Crystal, Symmetry, Method, Result
tetragonal Mg3Rh2Pt, "P4/mmm, no. 123", r2SCAN, per-atom electron population of the occupied Rh(4d) states 8.9; normalized first moment of the occupied Rh 4d projected density of states about EF -1.76 eV; per-atom electron population of the occupied Pt(5d) states 9.4; normalized first moment of the occupied Pt 5d projected density of states about EF -3.15 eV
Cs3YF6, I4/mmm, GW (G0W0 from r²SCAN), computed energy gap 9.37 eV
tetragonal Sc2NiPd, "P4/mmm, no. 123", r2SCAN, Vzz(Sc) -0.07 ×10²¹ V/m²; quadrupole asymmetry parameter for scandium 0.00; Sc NQCC (absolute value) 0.355 MHz; highest nuclear quadrupole resonance frequency of scandium 0.076 MHz; Vzz(Ni) 0.72 ×10²¹ V/m²; quadrupole asymmetry parameter for nickel 0.00
Ba2GaGeN, P21/m, r²SCAN+rVV10, mean onsite force constant of the barium atoms 70 N/m; mean onsite force constant of the gallium atoms 164 N/m; mean onsite force constant of the germanium atoms 90 N/m; mean onsite force constant of the nitrogen atoms 118 N/m